DFT results

r2SCAN+rVV10 run on La4Y3ScSe8 in R-3m, no. 166 finished: electrons per atom (filled shells, Se 4p) = 4.5, band centre from the Fermi level (filled shells, Se 4p) = -4.83 eV
isotropic Eliashberg theory in r2SCAN run on Sc4Pd3Cu in P4/mmm, no. 123 finished: superconducting temperature by isotropic Eliashberg theory = 0.1 K
r²SCAN run on Ba2Zn5Si3 in P4mm, no. 99 finished: mean interband ε2 from 800 to 2500 nm = 20
r2SCAN+rVV10 run on ordered GaSe0.75S0.25 in P3m1, no. 156 finished: density = 4.79 g/cm³, energy above competing phases = 8 meV/atom, cohesive energy = 3.61 eV/atom
r²SCAN run on Co4Al3Ge in P4/mmm, no. 123 finished: density of states within about 0.2 eV of the Fermi level = 0.338 states/eV per atom, spin polarisation near the Fermi level = 55.65 %, largest spin moment on one atom = 0.792 μB
G0W0@r2SCAN run on CdGeS in Pmn21, no. 31, start: r²SCAN, carriers: electrons finished: electron mass by G0W0, in the lightest direction = 0.11 mₑ, electron mass by G0W0, in the heaviest direction = 0.12 mₑ, assured density-of-states mass of the electrons by G0W0 = 0.11 mₑ, complexity factor of the electrons by G0W0 = 0.9, assured complexity factor of the electrons by G0W0 = 0.9
r2SCAN with hybrid band edges run on film of amorphous Mg0.7Ga0.3O1.15 on 3C-SiC (remark: a learned potential made the glass; this method failed its lab check) finished: electron barrier = 2.11 eV, hole barrier = 1.013 eV
r2SCAN+rVV10 run on non-crystalline (Ta2O5)0.6(Nb2O5)0.23(La2O3)0.17 (remark: a learned potential made the glass) finished: Cahill-Pohl minimum thermal conductivity at 300 K = 0.73 W/(m K), Cahill-Pohl minimum thermal conductivity at high temperature = 0.79 W/(m K), longitudinal speed of sound = 4.00 km/s, transverse speed of sound = 2.18 km/s
r²SCAN run on PrFeO4 in P21/c (remark: 4f moments left out) finished: net magnetic moment = 0.00 μB/atom
r²SCAN run on Li3Mg5SnAs3 in R3m, no. 160 finished: energy above hull = 34 meV/atom, cohesive energy = 2.80 eV/atom, density = 3.16 g/cm³, formation energy with spin-orbit coupling = -0.702 eV/atom
r²SCAN run on Cu4TiS4 in I-42m, no. 121 (remark: signs depend on the cell's orientation) finished: second-harmonic coefficient (d14) = 108 pm/V
r2SCAN with hybrid band edges run on film of amorphous Hf2Pr2O7 on gallium nitride (remark: a learned potential made the glass; 4f levels left out) finished: hole barrier = 0.715 eV
r2SCAN+rVV10 run on CaAgSb2 in P4/nmm, no. 129 finished: resistivity times mean free path along worst axis = 22.0 ×10⁻¹⁶ Ω m²
HSE06 run on SnP2O6 in Cc finished: calculated band gap = 4.94 eV
r²SCAN run on ordered In0.25Al0.75N in Cm, no. 8 finished: electrons per atom (filled shells, In 5s) = 0.7, band centre from the valence band top (filled shells, In 5s) = -5.99 eV, electrons per atom (filled shells, In 5p) = 1.0, band centre from the valence band top (filled shells, In 5p) = -2.92 eV, electrons per atom (filled shells, Al 3p) = 0.8, band centre from the valence band top (filled shells, Al 3p) = -3.28 eV
HSE06 run on Sr2AlGeP in P21/m, no. 11 finished: calculated band gap = 0.68 eV
r2SCAN+U run on Li2Cu5Si4O14 in P-1 finished: energy above hull = 22 meV/atom, density = 4.11 g/cm³
r2SCAN+rVV10 run on film of silver(111) on nickel disilicide (110) (fluorite structure) finished: work of separation = 2.07 J/m², work of adhesion (at most twice the metal's surface energy) = 2.07 J/m², contact angle = 48 degrees, spacing = 2.23 Å
r²SCAN run on GdCoSi in P4/nmm, no. 129 (remark: metallic, and in good metals electrons carry most of the heat) finished: bulk over shear modulus = 1.43, longitudinal sound speed = 4.80 km/s, transverse sound speed = 2.89 km/s, mean sound speed = 3.19 km/s, Debye temperature = 366 K, minimum lattice thermal conductivity = 0.87 W/(m K)
r2SCAN+rVV10 run on tantalum hemicarbide (0001)/molybdenum disilicide (001) stack finished: work of separation = 4.88 J/m², shortest distance across = 2.40 Å, contact potential = 0.47 eV
r²SCAN run on HfTiCu3 in P4/nmm, no. 129 finished: formation energy = -0.13 eV/atom
r2SCAN+D3(BJ)-ATM run on Sc3Ir2Sn in P4/mmm, (101) surface, 9.0 Å film finished: density of states within about 0.2 eV of the Fermi level = 0.518 states/eV per atom
r²SCAN run on Ba3Ho4O9 in R32, no. 155 (remark: without LO-TO splitting) finished: highest zone-center phonon frequency = 679 cm-1
r2SCAN+rVV10 run on non-crystalline (B2O3)0.27(SiO2)0.54(Al2O3)0.19 (remark: a learned potential made the glass) finished: longitudinal speed of sound = 5.23 km/s, transverse speed of sound = 3.16 km/s